{"compound": "ZnInPS", "space_group": "R3m", "method": "r2SCAN with spin–orbit coupling", "undoped electrical conductivity over relaxation time along the a axis at 600 K [×10¹⁸ per Ω m s]": 2.9e-05, "undoped electrical conductivity over relaxation time along the a axis at 900 K [×10¹⁸ per Ω m s]": 0.0029, "undoped electrical conductivity over relaxation time along the c axis at 600 K [×10¹⁸ per Ω m s]": 2.3e-05, "undoped electrical conductivity over relaxation time along the c axis at 900 K [×10¹⁸ per Ω m s]": 0.0023}